{"compound": "Na2NiH4", "space_group": "I4/mmm", "method": "PBEsol+DMFT", "electronic heat capacity coefficient γ [mJ/(mol K²)]": 2.331}
{"compound": "Ti2IrAl3", "space_group": "No. 65", "method": "PBEsol+DMFT", "electronic heat capacity coefficient γ [mJ/(mol K²)]": 12.066}
{"compound": "TaCo2", "space_group": "No. 227", "system": "-4.5% strain along the [111] axis, no transverse cell relaxation", "method": "PBEsol+DMFT", "electronic heat capacity coefficient γ [mJ/(mol K²)]": 16.443}
{"compound": "MnB2", "space_group": "P63/mmc", "system": "on the lattice of WB2", "method": "PBEsol+DMFT", "electronic heat capacity coefficient γ [mJ/(mol K²)]": 25.209, "experimental value": "unstrained MnB2 (P6/mmm): Sommerfeld coefficient 2.799 mJ/(mol K²)"}
{"compound": "HfCr3C2N2", "space_group": "No. 12", "method": "PBEsol+DMFT", "electronic heat capacity coefficient γ [mJ/(mol K²)]": 12.328}
{"compound": "WV4", "space_group": "I4/m", "method": "PBEsol+DMFT", "electronic heat capacity coefficient γ [mJ/(mol K²)]": 20.225}
{"compound": "IrRh2Co2Ni3", "space_group": "No. 69", "method": "PBEsol+DMFT", "electronic heat capacity coefficient γ [mJ/(mol K²)]": 85.76}
{"compound": "TiRhPtCu", "space_group": "P-1", "method": "PBEsol+DMFT", "electronic heat capacity coefficient γ [mJ/(mol K²)]": 1.960}
{"compound": "LaTiBN", "space_group": "No. 129", "method": "PBEsol+DMFT", "electronic heat capacity coefficient γ [mJ/(mol K²)]": 14.596}
{"compound": "Co4Ni5", "space_group": "No. 139", "method": "PBEsol+DMFT", "electronic heat capacity coefficient γ [mJ/(mol K²)]": 189.99}
{"compound": "Pt2Cu3Ni3", "space_group": "No. 69", "method": "PBEsol+DMFT", "electronic heat capacity coefficient γ [mJ/(mol K²)]": 44.040}
{"compound": "PbRu2O6", "space_group": "No. 162", "method": "PBEsol+DMFT", "electronic heat capacity coefficient γ [mJ/(mol K²)]": 15.975}
{"compound": "L12 TaRh3", "space_group": "Pm-3m", "method": "PBEsol+DMFT", "electronic heat capacity coefficient γ [mJ/(mol K²)]": 5.244}
{"compound": "La2Fe4RhB4", "space_group": "Fmmm", "method": "PBEsol+DMFT", "electronic heat capacity coefficient γ [mJ/(mol K²)]": 61.07}
{"compound": "Cr3NiP4", "space_group": "No. 6", "method": "PBEsol+DMFT", "electronic heat capacity coefficient γ [mJ/(mol K²)]": 33.144}
{"compound": "Y6MoSb2", "space_group": "No. 189", "method": "PBEsol+DMFT", "electronic heat capacity coefficient γ [mJ/(mol K²)]": 14.256}